sodium silver chloride NaAg2Cl3 in Immm
functional: SevenNet-l3i5 (machine-learned potential)
volume: 24.5 Å³/atom

BaLa2ZnS5 in I4/mcm
functional: hybrid DFT (HSE06)
calculated least direct gap: 2.33 eV

MgPt2 intermetallic in C2/m
functional: DFT (r2SCAN)
calculated band gap: 0.00 eV

copper tin iridium sulfide CuSnIrS4 in Imma, calculated at 300 K
functional: DFT (r2SCAN)
lattice thermal conductivity (a): 6.6 W/(m K)
lattice thermal conductivity (b): 8.2 W/(m K)
lattice thermal conductivity (c): 6.9 W/(m K)

cobalt chromium oxide CoCrO4 in Cmcm
functional: r2SCAN+U
shear modulus: 47 GPa
Young's modulus: 117 GPa

TlCeCoS3 in P21/m
functional: r2SCAN+rVV10
volume: 25.3 Å³/atom

lanthanum aluminum oxide La3AlO in Pm-3m
functional: r2SCAN+rVV10
plasma frequency: 3.85 eV
rms Fermi velocity: 5.52 ×10⁵ m/s
resistivity times mean free path: 18.4 ×10⁻¹⁶ Ω m²

strontium cerium tantalum nitride Sr2CeTa2N6 in I4/mmm
functional: DFT (r2SCAN)
calculated least direct gap slope with log volume: -2.53 eV
hydrostatic bulk modulus: 153 GPa